Computed values

BaSiCl4F2 [I4/mmm] | rSCAN (remark: doubtful: it includes the strain energy of another functional's geometry) | alloy formation enthalpy from the Fm-3m parent compounds BaSiF6 and BaSiCl6: -14.21 meV/atom